| Formula | Space group | Method | Result |
|---|---|---|---|
| delta′-Ti2N | I41/amd, No. 141 | r2SCAN meta-GGA | net magnetization 0.00 μB/atom |
| Rb3Li2NpCl9 | P-3m1 | r2SCAN+rVV10 | first-neighbor distance r(Li–Cl) 2.33 Å; first-neighbor distance r(Np–Cl) 2.59 Å; first-neighbor distance r(Rb–Cl) 3.34 Å |